compound	symmetry	theory	result
Pb3Zn3Se5Te	P3m1	PBEsol	calculated minimum direct energy gap 0.714 eV
1T-PdTe2(0001)/orthorhombic Pd3S(001) stack	-	r2SCAN+rVV10	shortest distance across the interface 2.57 Å; work function of PdTe2 minus that of Pd3S 0.52 eV